First-principles data

## CaZn3 (space group P63/mmc)
DFT (r2SCAN) results
unit cell volume: 158.5 Å³
number of formula units Z: 2
volume per atom: 19.81 Å³

## Ti3Zn3C (space group Fd-3m)
DFT (r2SCAN) results
conventional cell volume: 1520 Å³
number of atoms in the cell: 112

## Mg5STeSe3 (space group Cm)
PET-MAD-S 1.6 (machine-learned potential) results
volume of the conventional unit cell: 537.8 Å³
number of atoms in the cell: 20

## LaIrGa6 (space group P4/mmm)
DFT (r2SCAN) results
volume of the conventional unit cell: 151.0 Å³
number of atoms in the cell: 8

## Y3ScCu4 (space group Im-3m)
DFT-LDA results
volume of the unit cell (16 atoms): 293.1 Å³

## BaBi2 (space group Fd-3m)
hybrid DFT (HSE06) results
unit cell volume (24 atoms): 871.6 Å³

## MgBeF4 (space group I41/a)
DFT (r2SCAN) results
volume of the conventional unit cell (24 atoms): 216.2 Å³

## ZrIr2In (space group Pmmm)
vdW-DF3-opt1 results
cell volume V: 68.34 Å³
number of atoms in the cell: 4

## Ti4MoCo3 (space group P4/mmm)
DFT (r2SCAN) results
cell volume: 108.8 Å³
number of formula units Z: 1
volume per atom: 13.60 Å³

## Rh2PdAl (space group P4/mmm)
MACE-MPA-0 (machine-learned potential) results
volume of the conventional unit cell (Z = 1): 57.42 Å³

## Zr2PdAuCu2In2 (space group P-4m2)
DFT (r2SCAN) results
conventional cell volume (8 atoms): 140.2 Å³

## SrPd2SnP (space group P4/nmm)
DFT (r2SCAN) results
unit cell volume (10 atoms): 202.3 Å³
volume per atom: 20.23 Å³

## tetragonal hafnium oxide
DFT (PBE) results
volume of the conventional unit cell: 67.34 Å³
number of atoms in the cell: 6

## Ba2SeS5 (space group C2)
DFT (r2SCAN) results
unit cell volume: 466.8 Å³
number of formula units Z: 2

## MgNi2Si2 (space group I4/mmm)
r²SCAN+rVV10 results
unit cell volume (Z = 2): 137.4 Å³
volume per atom: 13.74 Å³

## K2Ba10Sb(BO3)6I (space group I4/mcm)
DFT (r2SCAN) results
conventional cell volume: 2853 Å³
number of formula units Z: 4

## NaLi2S9 (space group Imm2)
r²SCAN+D3(BJ)-ATM results
unit-cell volume: 488.9 Å³
number of atoms in the cell: 24

## RbSnSb (space group P63mc)
r²SCAN+rVV10 results
unit-cell volume (6 atoms): 229.0 Å³
volume per atom: 38.17 Å³

## full-Heusler HfNi2Sn (space group Fm-3m)
rSCAN results
volume of the conventional unit cell: 240.3 Å³
number of atoms in the cell: 16
volume per atom: 15.02 Å³

## C12H12Ag2N8Zn (space group P-421c)
r²SCAN+rVV10 results
cell volume: 759.5 Å³
number of atoms in the cell: 70

## Zn2ZrSn3O10 (space group Cm)
DFT (PBEsol) results
volume of the conventional unit cell: 423.8 Å³
number of formula units Z: 2
volume per atom: 13.24 Å³

## CuAgBi2O4 (space group C2/m)
r²SCAN+rVV10 results
volume of the unit cell (Z = 2): 273.8 Å³
volume per atom: 17.11 Å³

## LaIn3 (space group Pm-3m)
revPBE+D3 results
volume of the unit cell: 104.3 Å³
number of formula units Z: 1

## BeSeO (space group P213)
DFT (r2SCAN) results
volume of the conventional unit cell (12 atoms): 138.1 Å³
volume per atom: 11.51 Å³

## Ni9ZnSb2 (space group P4/mmm)
MS0 results
remark: doubtful
unit-cell volume (12 atoms): 142.0 Å³

## Pr2Fe3Co6Si9 (space group I4/mmm)
DFT (r2SCAN) results
unit cell volume: 1027 Å³
number of atoms in the cell: 80

## Zn4SSeTe2 (space group P3m1)
PET-MAD-S 1.6 (machine-learned potential) results
volume of the unit cell: 198.2 Å³
number of formula units Z: 1

## α-calcium
r²SCAN+rVV10 results
cell volume V: 171.6 Å³
number of atoms in the cell: 4

## fcc gold
SevenNet-0 (machine-learned potential) results
unit cell volume: 72.58 Å³
number of atoms in the cell: 4

## Hf6ON (space group R-3)
DFT (r2SCAN) results
unit cell volume (hexagonal axes, 24 atoms): 414.0 Å³

## Ta3Si (space group Cmcm)
DFT (r2SCAN) results
cell volume V: 269.9 Å³
number of atoms in the cell: 16
volume per atom: 16.87 Å³

## TiReS3Se (space group P3m1)
DFT-LDA results
remark: doubtful
conventional cell volume: 104.2 Å³
number of formula units Z: 1